HSE06 hybrid DFT predicts that AgZnInS<sub>3</sub> (Cm, No. 8) has a unit-cell volume of 277.0 Å³ and a number of atoms in the cell of 12.
r2SCAN meta-GGA predicts that GdAgTi2O6 (Cmc21) has a cell volume (Z = 4) of 463.6 Å³ and a volume per atom of 11.59 Å³.